Computed values

r2SCAN+U shifted to the HSE06 gap predicts that NiFe3Sb2(PO4)6 (#146) has a long-wavelength refractive index of 2.00, an ε_∞ of 4.00, a refractive index n (λ = 589 nm) of 2.10, a Δn (long-wavelength limit) of 0.119, an optical anisotropy Δn (589 nm) of 0.201 and a direct absorption onset at α = 1 μm⁻¹ of 1.24 eV.
r2SCAN shifted to the HSE06 gap predicts that Ba2Sr(AsO4)2 (#166) has a long-wavelength refractive index of 1.78, an ε_∞ of 3.18, a refractive index n (λ = 589 nm) of 1.80, a Δn (long-wavelength limit) of 0.015, an optical anisotropy Δn (589 nm) of 0.015 and an Abbe's number of 55.
r2SCAN shifted to the HSE06 gap gives Cs2NaPu3O12 (#166) a long-wavelength refractive index of 2.15, an ε_∞ of 4.60, a refractive index n (λ = 589 nm) of 2.32, a Δn (long-wavelength limit) of 0.200, an optical anisotropy Δn (589 nm) of 0.368 and a direct absorption onset at α = 1 μm⁻¹ of 2.87 eV.
r2SCAN+rVV10 shifted to the HSE06 gap predicts that Tl3Ce2USe6 (#12) has a long-wavelength refractive index of 2.77, an ε_∞ of 7.65, a refractive index n (λ = 589 nm) of 2.72, a Δn (long-wavelength limit) of 0.167, an optical anisotropy Δn (589 nm) of 0.373 and a direct absorption onset at α = 1 μm⁻¹ of 1.54 eV.
r2SCAN shifted to the HSE06 gap predicts that Pd(SeO3)2 (#14) has a long-wavelength refractive index of 2.27, an ε_∞ of 5.16, a refractive index n (λ = 589 nm) of 2.43, a Δn (long-wavelength limit) of 0.150, an optical anisotropy Δn (589 nm) of 0.188 and an Abbe's number of 9.0.
r2SCAN shifted to the HSE06 gap gives Na2LiIrCl6 (R3) a long-wavelength refractive index of 1.75, an ε_∞ of 3.08, a refractive index n (λ = 589 nm) of 1.79, a Δn (long-wavelength limit) of 0.016, an optical anisotropy Δn (589 nm) of 0.019 and an Abbe's number of 30.
r2SCAN shifted to the HSE06 gap gives PbEuF7 (#4) a long-wavelength refractive index of 1.47, an ε_∞ of 2.17, a refractive index n (λ = 589 nm) of 1.48, a Δn (long-wavelength limit) of 0.021, an optical anisotropy Δn (589 nm) of 0.023 and an Abbe's number of 75.
r2SCAN shifted to the HSE06 gap predicts that K2NaSnF8 (#10) has a long-wavelength refractive index of 1.38, an ε_∞ of 1.92, a refractive index n (λ = 589 nm) of 1.40, a Δn (long-wavelength limit) of 0.103, an optical anisotropy Δn (589 nm) of 0.121 and an Abbe's number of 46.
r2SCAN+rVV10 shifted to the HSE06 gap gives Rb2PbPuSe4 (#10) a long-wavelength refractive index of 2.69, an ε_∞ of 7.22, a refractive index n (λ = 589 nm) of 2.52, a Δn (long-wavelength limit) of 0.505, an optical anisotropy Δn (589 nm) of 0.163 and a direct absorption onset at α = 1 μm⁻¹ of 1.08 eV.